We ran HSE06 + SOC on holes in the valence band of SrZn2Sb2 in P-3m1 and found that its Seebeck coefficient at 300 K (doping 1e+18 per cm³) is 233 μV/K, its Seebeck coefficient at 300 K (doping 1e+19 per cm³) is 172 μV/K and its Seebeck coefficient at 300 K (doping 1e+20 per cm³) is 51 μV/K.
When holes in Sr2MgMoO6 in I4/m is calculated with HSE06 + SOC, the Seebeck coefficient at 300 K (doping 1e+18 per cm³) is 736 μV/K, the Seebeck coefficient at 300 K (doping 1e+19 per cm³) is 537 μV/K, the Seebeck coefficient at 300 K (doping 1e+20 per cm³) is 340 μV/K and the Seebeck coefficient at 300 K (doping 1e+21 per cm³) is 148 μV/K.
When CB electrons in TmRh3C in Pm-3m is calculated with r2SCAN + SOC (remark: The undoped crystal's own electrons and holes change the coefficient by 10 μV/K or more up to 10²¹ per cm³ at 300 K, up to 10²¹ at 600 K and up to 10²¹ at 900 K, and the second set's often at heavier doping and lower temperature too. Those values, of which some even have their sign reversed, hang on the overlap, and on giving electrons and holes the same relaxation time. r2SCAN can close a real gap. In the DFT code and without spin-orbit coupling, HSE06 gives these bands no gap), the Seebeck coefficient at 300 K (doping 1e+18 per cm³) is -11 μV/K, the Seebeck coefficient at 300 K (doping 1e+19 per cm³) is -11 μV/K, the Seebeck coefficient at 300 K (doping 1e+20 per cm³) is -12 μV/K and the Seebeck coefficient at 300 K (doping 1e+21 per cm³) is -14 μV/K.
When holes in the valence band of orthorhombic SrPbO3 in Pnma is calculated with r2SCAN + SOC (remark: The undoped crystal's own electrons and holes change the coefficient by 10 μV/K or more up to 10¹⁹ per cm³ at 900 K, and the second set's often at heavier doping and lower temperature too. Those values hang on the gap, and on giving electrons and holes the same relaxation time. r2SCAN usually makes a gap too narrow), the Seebeck coefficient at 300 K (doping 1e+18 per cm³) is 666 μV/K, the Seebeck coefficient at 300 K (doping 1e+19 per cm³) is 468 μV/K, the Seebeck coefficient at 300 K (doping 1e+20 per cm³) is 278 μV/K and the Seebeck coefficient at 300 K (doping 1e+21 per cm³) is 110 μV/K.
When holes in RbZnBP2O8 in P-1 is calculated with r2SCAN + SOC (remark: The holes are so heavy that they may hop rather than move in bands, which the calculation assumes), the Seebeck coefficient at 300 K (doping 1e+18 per cm³) is 790 μV/K, the Seebeck coefficient at 300 K (doping 1e+19 per cm³) is 591 μV/K, the Seebeck coefficient at 300 K (doping 1e+20 per cm³) is 393 μV/K and the Seebeck coefficient at 300 K (doping 1e+21 per cm³) is 194 μV/K.
We ran r2SCAN + SOC on holes in the valence band of 2H-CuAlO2 and found that its Seebeck coefficient at 300 K (doping 1e+18 per cm³) is 874 μV/K, its Seebeck coefficient at 300 K (doping 1e+19 per cm³) is 676 μV/K, its Seebeck coefficient at 300 K (doping 1e+20 per cm³) is 477 μV/K and its Seebeck coefficient at 300 K (doping 1e+21 per cm³) is 275 μV/K.
We ran HSE06 + SOC on holes in the valence band of YCuOS in P4/nmm and found that its Seebeck coefficient at 300 K (doping 1e+18 per cm³) is 603 μV/K, its Seebeck coefficient at 300 K (doping 1e+19 per cm³) is 406 μV/K, its Seebeck coefficient at 300 K (doping 1e+20 per cm³) is 216 μV/K and its Seebeck coefficient at 300 K (doping 1e+21 per cm³) is 72 μV/K.
We ran r2SCAN + SOC on CB electrons in beta-Na2ThF6 (remark: The electrons are so heavy that they may hop rather than move in bands, which the calculation assumes) and found that its Seebeck coefficient at 300 K (doping 1e+18 per cm³) is -817 μV/K, its Seebeck coefficient at 300 K (doping 1e+19 per cm³) is -619 μV/K, its Seebeck coefficient at 300 K (doping 1e+20 per cm³) is -420 μV/K and its Seebeck coefficient at 300 K (doping 1e+21 per cm³) is -217 μV/K.
We ran HSE06 + SOC on holes in the valence band of CaSb2F12 in P-1 (remark: The holes are so heavy that they may hop rather than move in bands, which the calculation assumes) and found that its Seebeck coefficient at 300 K (doping 1e+18 per cm³) is 863 μV/K, its Seebeck coefficient at 300 K (doping 1e+19 per cm³) is 665 μV/K, its Seebeck coefficient at 300 K (doping 1e+20 per cm³) is 466 μV/K and its Seebeck coefficient at 300 K (doping 1e+21 per cm³) is 268 μV/K.
When holes in the valence band of BaGe2S5 in Fd-3m is calculated with r2SCAN + SOC, the Seebeck coefficient at 300 K (doping 1e+18 per cm³) is 627 μV/K, the Seebeck coefficient at 300 K (doping 1e+19 per cm³) is 429 μV/K, the Seebeck coefficient at 300 K (doping 1e+20 per cm³) is 233 μV/K and the Seebeck coefficient at 300 K (doping 1e+21 per cm³) is 67 μV/K.
We ran HSE06 + SOC on holes in the valence band of Sn2P2Se6 in P21/c and found that its Seebeck coefficient at 300 K (doping 1e+18 per cm³) is 548 μV/K, its Seebeck coefficient at 300 K (doping 1e+19 per cm³) is 351 μV/K, its Seebeck coefficient at 300 K (doping 1e+20 per cm³) is 167 μV/K and its Seebeck coefficient at 300 K (doping 1e+21 per cm³) is 61 μV/K.
When CB electrons in Li2VO2(PO4) in Pna21 is calculated with HSE06 + SOC (remark: The electrons are so heavy that they may hop rather than move in bands, which the calculation assumes), the Seebeck coefficient at 300 K (doping 1e+18 per cm³) is -746 μV/K, the Seebeck coefficient at 300 K (doping 1e+19 per cm³) is -547 μV/K, the Seebeck coefficient at 300 K (doping 1e+20 per cm³) is -349 μV/K and the Seebeck coefficient at 300 K (doping 1e+21 per cm³) is -151 μV/K.
We ran r2SCAN + SOC on holes in the valence band of YScO2Te in P21/m and found that its Seebeck coefficient at 300 K (doping 1e+18 per cm³) is 504 μV/K, its Seebeck coefficient at 300 K (doping 1e+19 per cm³) is 309 μV/K, its Seebeck coefficient at 300 K (doping 1e+20 per cm³) is 137 μV/K and its Seebeck coefficient at 300 K (doping 1e+21 per cm³) is 28 μV/K.
We ran HSE06 + SOC on electrons in ThOS in P4/nmm and found that its Seebeck coefficient at 300 K (doping 1e+18 per cm³) is -396 μV/K, its Seebeck coefficient at 300 K (doping 1e+19 per cm³) is -205 μV/K and its Seebeck coefficient at 300 K (doping 1e+20 per cm³) is -64 μV/K.
When CB electrons in SiP in R-3m is calculated with r2SCAN + SOC (remark: The undoped crystal's own electrons and holes change the coefficient by 10 μV/K or more up to 10¹⁸ per cm³ at 600 K and up to 10¹⁹ at 900 K, and the second set's often at heavier doping and lower temperature too. Those values hang on the gap, and on giving electrons and holes the same relaxation time. r2SCAN usually makes a gap too narrow. HSE06 gives these bands a gap of 1.09 eV), the Seebeck coefficient at 300 K (doping 1e+18 per cm³) is -554 μV/K, the Seebeck coefficient at 300 K (doping 1e+19 per cm³) is -357 μV/K, the Seebeck coefficient at 300 K (doping 1e+20 per cm³) is -178 μV/K and the Seebeck coefficient at 300 K (doping 1e+21 per cm³) is -67 μV/K.
We ran HSE06 + SOC on holes in HgZnS2 in Pmn21 and found that its Seebeck coefficient at 300 K (doping 1e+18 per cm³) is 535 μV/K, its Seebeck coefficient at 300 K (doping 1e+19 per cm³) is 337 μV/K, its Seebeck coefficient at 300 K (doping 1e+20 per cm³) is 144 μV/K and its Seebeck coefficient at 300 K (doping 1e+21 per cm³) is 46 μV/K.